First-principles data

1. B12MgSr [P4/mmm, tetragonal]: r2SCAN energy separation ΔE to the next valence band 0.11 eV
2. F2OSeTb2 [P6_3/m, hexagonal]: r2SCAN energy separation ΔE to the next valence band 0.00 eV